r²SCAN shifted to the HSE06 gap gives H6K2LiRh (P-3m1, No. 164) an ordinary-ray index of refraction at a wavelength of 589 nm of 1.78 and a c-axis refractive index at 589 nm of 1.86.